- NbNi2Rh6 [C2/m]: DFT (r2SCAN) volume 13.5 Å³/atom
- TiFe3Ga2 [P-3m1, no. 164]: DFT (r2SCAN) volume 13.2 Å³/atom